1. Ba1 Ge1 Rh1 Sr1 in R3m: PET-OMat-S (machine-learned potential) c11 44.75 GPa, c12 22.64 GPa, c13 -0.09 GPa, c33 -0.12 GPa, c44 -0.02 GPa
2. Ba1 Cr4 O8 Sr1 in P-31m: PET-OMat-S (machine-learned potential) c11 75.35 GPa, c12 117.2 GPa, c13 55.15 GPa, c33 111.5 GPa, c44 -9.22 GPa
3. TiRhPdGa in F-43m: DFT (PBEsol) (remark: doubtful: the cell is unstable against strain in DFT) c11 161.5 GPa, c12 213.2 GPa, c44 78.02 GPa
4. Al1 Mo6 Si1 in P4/mmm: DFT (r2SCAN) (remark: doubtful: the cell is unstable against strain in DFT) c11 198.7 GPa, c12 282.6 GPa, c13 217.7 GPa, c33 271.6 GPa, c44 72.86 GPa
5. Ge2 Nb1 Sc2 Ta1 in P-4m2: DFT (PBEsol) (remark: doubtful: the cell is unstable against strain in DFT) c11 119.7 GPa, c12 174.3 GPa, c13 73.67 GPa, c33 248.8 GPa, c44 65.63 GPa
6. Co2 S1 Te1 in P-4m2: hybrid DFT (HSE06) (remark: doubtful: the cell is unstable against strain in DFT) c11 242.0 GPa, c12 42.69 GPa, c13 68.35 GPa, c33 119.3 GPa, c44 -3.91 GPa
7. C4 Si2 Ta1 W1 in P3m1: MACE-MPA-0 (machine-learned potential) c11 330.0 GPa, c12 136.1 GPa, c13 134.9 GPa, c33 380.3 GPa, c44 -214.0 GPa
8. La1 O2 Sc1 Te1 in I4mm: DFT (PBEsol) (remark: doubtful: the cell is unstable against strain in DFT) c11 175.2 GPa, c12 44.12 GPa, c13 43.20 GPa, c33 125.4 GPa, c44 -15.25 GPa